Computed values

Q: What does PBEsol+DMFT give for Ni7Si [Fm-3m]?
A: The γ is 65.856 mJ/(mol K²).

Task: estimate the r²SCAN result for iron-cobalt-zirconium-boron glass (60 at.% Fe, 20 at.% Co, 6 at.% Zr and 14 at.% B) (remark: a learned potential made the glass).
Answer: phonon entropy at 300 K 3.27 k_B per atom and zero-point vibrational energy 43.7 meV/atom

Task: estimate the r2SCAN, harmonic result for tetragonal CaNiRuGe₂ [I4̄m2].
Answer: edge wavenumber ratio ν_high/ν_low for the first gap in the r2SCAN lattice vibration spectrum (1 in the absence of a gap) 1.04, zero-point energy (r2SCAN) 34.4 meV/atom and harmonic vibrational entropy at 298 K from r2SCAN 152.5 J/(mol K)

Task: estimate the r²SCAN result for cubic V₆RhPt [Pm3̄].
Answer: E above hull 4 meV/atom, energy of cohesion 5.32 eV/atom, total DOS at the Fermi energy 1.08 per eV per atom, band value of the electronic specific heat coefficient 20.32 mJ/(mol K²), volumetric mass density 9.26 g/cc and SOC-corrected formation energy -0.431 eV/atom

Task: estimate the PBEsol+DMFT result for tetragonal ScRhAu₂ [I4̄m2].
Answer: γ 4.256 mJ/(mol K²)

Q: What does PBEsol+DMFT give for orthorhombic Ta₄V₂MnCo₅ [Amm2]?
A: The γ is 57.68 mJ/(mol K²).

Task: estimate the r2SCAN+rVV10 result for Si₂₂.₇B₁₈.₆O₂₉.₃N₂₉.₃ glass (remark: a learned potential made the glass; the cells have voids).
Answer: phonon entropy at 300 K 1.29 k_B per atom and zero-point vibrational energy 121 meV/atom

Task: estimate the PBEsol+DMFT result for Ir3Pd [Pmmn].
Answer: γ 16.448 mJ/(mol K²)